Calculated properties

According to DFT-r2SCAN, calcium platinum silicide (CaPtSi) (No. 109) has a net magnetic moment μ of 0.00 Bohr magnetons per atom. At the DFT-r2SCAN level, lithium tin arsenide (Li₂SnAs₂) (No. 122) shows a net magnetic moment μ of 0.00 Bohr magnetons per atom. According to DFT-r2SCAN, Li2SrOs2O7 (I4/mmm) has a net magnetic moment μ of 0.00 Bohr magnetons per atom. According to DFT-r2SCAN, barium lanthanum oxide (BaLa₂O₄) (No. 227) has a net magnetic moment μ of 0.00 Bohr magnetons per atom. At the DFT-r2SCAN level, K₂Pt₂In intermetallic (No. 15) shows a net magnetic moment μ of 0.00 Bohr magnetons per atom. According to DFT-r2SCAN, La₂Ni₂In intermetallic (No. 127) has a net magnetic moment μ of 0.00 Bohr magnetons per atom. According to DFT-PBEsol, thallium iron fluoride (Tl₇Fe₂F₁₁) (No. 6) has a net magnetic moment μ of 0.00 Bohr magnetons per atom. According to DFT-r2SCAN, alpha-Cu3V2O8 (P-1) has a net magnetic moment μ of 0.00 Bohr magnetons per atom.